According to DFT-PBE, AsGa6Sb5 in Cm has a unit cell volume (Z = 2) of 694.4 Å³. According to DFT-r2SCAN, As4Ca3CuPt3 in Pmmm has a unit cell volume (Z = 1) of 216.3 Å³.